Calculated properties

| crystal | space group | theory | density [g/cm³] | energy above competing phases [meV/atom] | cohesive energy [eV/atom] |
|---|---|---|---|---|---|
| CsCeTa2O7 | P4/mmm | r²SCAN | 7.20 | 10 | 6.86 |